Simulation summary

LaO₉Sb₃ (Cmcm), lanthanum antisite on the antimony site, site 4a at 0 0 0
functional: r2SCAN with HSE06 band edges
remark: further charges may be stable
(-1/-2) double acceptor level above the valence band: 1.25 eV
(-1/-2) double acceptor level below the conduction band: 2.26 eV

C₁₂H₇BrCl₂O₃S (P1̄)
functional: r2SCAN+rVV10
number of 2p electrons per carbon atom in filled states: 2.8
centroid of the occupied C 2p PDOS (E_VBM = 0): -4.82 eV
number of 1s electrons per hydrogen atom in filled states: 0.7
centroid of the occupied H 1s PDOS (E_VBM = 0): -5.82 eV
number of 2p electrons per oxygen atom in filled states: 4.6
centroid of the occupied O 2p PDOS (E_VBM = 0): -4.13 eV

SSeTe₄Zn₆ (I222), -1.6% biaxial strain in the (010) plane
functional: r2SCAN meta-GGA
lowest optical phonon frequency at Γ (imaginary shown as negative): 50.65 cm^-1

cubic ZrN(100) on top of tetragonal Ba₂SnO₄(001)
functional: r2SCAN+rVV10
remark: this method failed a lab check: work of separation
work of separation (WoS): 0.630 J m⁻²

Ag₂Yb₃ (P4/mbm)
functional: r2SCAN meta-GGA
absorption cross section per unit volume of a small sphere in water from 400 to 700 nm: 27 μm²/μm³
absorption cross section per unit volume of a small sphere in water from 700 to 1350 nm: 4.0 μm²/μm³

KLiRbSb (F4̄3m)
functional: DFT (PBEsol)
lowest optical phonon frequency at Γ (imaginary shown as negative): -84.35 cm^-1

Sr2Ta2O7 (Cmcm)
functional: r2SCAN meta-GGA
NN Ta–O separation: 1.86 Å
NN Sr–O separation: 2.49 Å

Ta4NbGeB2 (I4/mcm)
functional: r2SCAN meta-GGA
interband part of Im ε(ω) at a photon energy of 0.5 eV: 35
interband part of Im ε(ω) at a photon energy of 0.75 eV: 32
interband part of Im ε(ω) at a photon energy of 1 eV: 35
interband part of Im ε(ω) at a photon energy of 1.25 eV: 35
interband part of Im ε(ω) at a photon energy of 1.5 eV: 27
interband part of Im ε(ω) at a photon energy of 2 eV: 21